Computed values

crystal	symmetry	method	remark	result
orthorhombic perovskite TbScO3	-	PBE	4f moments left out	total magnetic moment 0.00 μB/formula unit
BaZn2GeSi	I4mm, #107	r2SCAN	-	magnetic moment 0.00 μB per formula unit
MnAsO3	R3m, #160	WC	another spin order may be lower	total magnetic moment 4.0 μB per formula unit
CsRb3Co2O4	Amm2, #38	HSE06	another spin order may be lower	total magnetic moment 6.0 μB per formula unit
KPbHS2	R3m, #160	r²SCAN+rVV10	-	total spin moment 0.00 μB per formula unit
Sc2H3	Pm-3m, #221	r2SCAN	-	magnetic moment per formula unit 0.37 μB
AcNiGe	I41md	r2SCAN	-	total magnetic moment 0.00 μB/formula unit
Cs2CuF5	P4/mmm, #123	r2SCAN	-	total spin moment 0.00 μB/formula unit